Computed values

Ti₃SiGe₄ [#156] was studied in r2SCAN, where its unit cell volume equals 195.0 Å³ and its number of formula units Z equals 1. Within MACE-MPA-0 (machine-learned potential), marcasite-type FeSe2 [Pnnm] is found to have a cell volume V (Z = 2) of 97.97 Å³. Within r²SCAN+D3(BJ), ZrMo3S6Te2 [P3m1] is found to have a cell volume V (12 atoms) of 247.3 Å³. SrPt3Ga4 [P4/mmm] was studied in N12, where its volume of the conventional unit cell (Z = 1) equals 150.5 Å³. RbNbS2 [P-6m2] was studied in r²SCAN+rVV10, where its unit cell volume equals 83.28 Å³, its number of formula units Z equals 1 and its volume per atom equals 20.82 Å³. Within MACE-MPA-0 (machine-learned potential), Ag₂GeMoN₄ [#82] is found to have a cell volume V (Z = 2) of 224.9 Å³. C15 TaV₂ was studied in r²SCANh, where its unit cell volume (Z = 8) equals 355.7 Å³. Within r²SCAN+rVV10, VS₂I₂ [#2] is found to have a unit cell volume of 276.1 Å³, a number of formula units Z of 2 and a volume per atom of 27.61 Å³. Within r2SCAN, CaAlGe [#187] is found to have a volume of the conventional unit cell (Z = 1) of 68.68 Å³. Within r2SCAN, Sr2AgZnF8 [P-1] is found to have a volume of the conventional unit cell of 178.9 Å³ and a number of formula units Z of 1. Within LDA, RhSi₂ [#225] is found to have a volume of the conventional unit cell (12 atoms) of 175.7 Å³. Within PBEsol, NaCl-type scandium phosphide is found to have a volume of the unit cell of 144.5 Å³ and a number of formula units Z of 4. Within PET-OMAD-S (machine-learned potential), PdAl [#198] is found to have a volume of the conventional unit cell (Z = 4) of 114.0 Å³. MgVO₃ [#63] was studied in TM, where its cell volume (20 atoms) equals 279.7 Å³. Within r2SCAN, TeO3 [Pnma] is found to have a unit cell volume (Z = 4) of 187.7 Å³. Sr₅Ta₃SbO₁₅ [#156] was studied in PBEsol, where its unit-cell volume (24 atoms) equals 318.5 Å³. FePuF5 [C2/c] was studied in r²SCAN+U, where its unit cell volume (Z = 4) equals 456.7 Å³ and its volume per atom equals 16.31 Å³. SrPd₂GaAl [#119] was studied in HSE06, where its unit cell volume (Z = 2) equals 204.0 Å³. Within PBEsol, NbTaRuC [P-6m2] is found to have a unit-cell volume of 108.2 Å³ and a number of formula units Z of 2. LaRu₃Si₂ [#191] was studied in CHGNet 0.3.0 (machine-learned potential), where its conventional cell volume (6 atoms) equals 101.6 Å³ and its volume per atom equals 16.94 Å³. Within HSE06, Sc2Ti2ReAl3 [I-4m2] is found to have a unit-cell volume of 269.5 Å³ and a number of formula units Z of 2. Ni₂CuTi₅ [#44] was studied in r²SCAN+rVV10, where its volume of the unit cell equals 225.8 Å³ and its number of formula units Z equals 2. Within r2SCAN, Na₃CaMnN₃ [#12] is found to have a cell volume V of 552.6 Å³ and a number of formula units Z of 4. Within PBEsol, InAuAgSb [#156] is found to have a volume of the unit cell of 89.80 Å³, a number of atoms in the cell of 4 and a volume per atom of 22.45 Å³.